Simulation summary

When Ba2Zn (space group I4/mmm) is calculated with r2SCAN+rVV10, the ⟨q_Bader⟩(Ba) is 0.75 e and the ⟨q_Bader⟩(Zn) is -1.49 e.